SrGeWO6 [P312, No. 149] by DFT-r2SCAN => theoretical band gap 3.01 eV
RbTl2UCl6 [R3, No. 146] by r²SCAN+U shifted to the HSE06 gap => onset of direct absorption at 1 per μm 2.93 eV, theoretical onset above band gap 0.10 eV, onset of direct absorption at 10 per μm 3.57 eV, direct absorption at 589 nm 0.00 per μm, efficiency of an ideal solar cell 0.5 μm thick by direct absorption 5.2 %
C4H10Cl3N2O2U [P-1, No. 2] by r²SCAN+rVV10 => elastic constant (C24) -0.9 GPa, elastic constant (C25) 1.2 GPa, elastic constant (C26) 2.5 GPa, elastic constant (C34) -2.3 GPa, elastic constant (C35) -0.8 GPa, elastic constant (C36) 1.8 GPa
6-manganese tetraphosphide [P-1, No. 2] by DFT-r2SCAN => shear modulus 126 GPa, Young's modulus 294 GPa, Poisson ratio 0.16, density 4.10 g/cm³, hydrostatic bulk modulus 144 GPa, universal anisotropy index 0.29 [lab value: density = 4.07 g/cm³ (triclinic 6-layer (6L), 298 K, X-ray density)]
KNaPb2Cl6 [R3, No. 146] by r²SCAN+rVV10 => theoretical least direct gap with spin-orbit coupling 2.75 eV
KCrSe2 [R-3m, No. 166] by DFT-HSE06 => theoretical band gap 1.60 eV
Rh3Si4 [Pnma, No. 62] by DFT-r2SCAN => states at the Fermi level per eV per atom of its element (Rh 4d) 0.12, states at the Fermi level per eV per atom of its element (Si 3p) 0.092
Ba2Au(PO4)2 [C2/m] by DFT-r2SCAN => density 5.05 g/cm³, energy above competing phases 38 meV/atom, cohesive energy 5.38 eV/atom
Ba2SrCaAu [P4/mmm] by DFT-r2SCAN => field gradient Vzz (Ba) -6.14 ×10²¹ V/m², field gradient's asymmetry (Ba) 0.21, quadrupole coupling size (Ba) 35.0 MHz, highest NQR line (Ba) 17.6 MHz, field gradient Vzz (Sr) -6.70 ×10²¹ V/m², field gradient's asymmetry (Sr) 0.00
AgCrP2S6 [P2/c] by r²SCAN+rVV10 => elastic constant (C11) 31.2 GPa, elastic constant (C12) 14.8 GPa, elastic constant (C13) 13.0 GPa, elastic constant (C22) 95.1 GPa, elastic constant (C23) 31.6 GPa, elastic constant (C33) 98.2 GPa
Rb2Li2PuO4 [C2/m] by r²SCAN shifted to the HSE06 gap => refractive index at 589 nm (at 8° from c) 1.77, refractive index at 589 nm (at 14° from a) 1.86, refractive index at 589 nm (at 8° from b) 1.87
GaC4N2H4Cl3 [C2/c, No. 15] by r²SCAN+rVV10 => energy above hull 205 meV/atom, cohesive energy 4.48 eV/atom, density 2.18 g/cm³
La4YSn3 [I4/mcm], (101) surface, 5.6 Å film by DFT-HSE06 => density of states within about 0.2 eV of the Fermi level 0.736 states/eV per atom
C4H21NO6 [P2_1/m, No. 11] by r²SCAN+rVV10 => hole mass (along a) 3.3 m_e, hole mass (along b) 12 m_e
Zn(HSeO3)2 [P2_1/c, No. 14] by DFT-r2SCAN => electrons per atom (filled shells, Zn 3d) 9.9, band centre from the valence band top (filled shells, Zn 3d) -3.84 eV, electrons per atom (filled shells, H 1s) 0.4, band centre from the valence band top (filled shells, H 1s) -6.63 eV, electrons per atom (filled shells, Se 4p) 2.1, band centre from the valence band top (filled shells, Se 4p) -4.61 eV
NbMnCo4 [F-43m, No. 216], (210) slab by DFT-r2SCAN => surface energy 2.70 J/m²